DFT-r2SCAN predicts that rutile-type F2Pd (at 300 K) has a frequency below which heat is carried in 100 nm grains (50%) of 82 cm-1 and a frequency below which heat is carried in 100 nm grains (90%) of 158 cm-1. DFT-r2SCAN gives Sc7In (Fm-3m) a net moment of 0.00 μB/atom.